Calculated properties

tetragonal ordered Ta₀.₅Nb₂.₅Mo₂ (space group P4/mmm) / r2SCAN meta-GGA / E_hull 23 meV/atom / cohesive energy of the solid 6.37 eV per atom / electronic density of states at the Fermi level N(EF) 0.75 per eV per atom / bare linear specific-heat coefficient γb 8.80 mJ/(mol K²) / ρ_calc 10.1 g/cm³ / formation energy E_f calculated with spin–orbit coupling (SOC) -0.108 eV per atom